Computed values

Crystal  Symmetry  Method  Result
Sr2SnI6  C2/m  rVV10  volume of the conventional unit cell 791.2 Å³; number of formula units Z 2; volume per atom 43.96 Å³
AsPN2Cl4  Cm  PBE+D3(BJ)  volume of the conventional unit cell 381.3 Å³; number of formula units Z 2